According to DFT (r2SCAN), CFe3V3 (No. 227) has a formation energy of -0.21 eV/atom.